[HSE06 hybrid DFT] AuAg4 [I4/m]: lowest optical phonon at the zone centre (negative if imaginary) = 83.83 cm⁻¹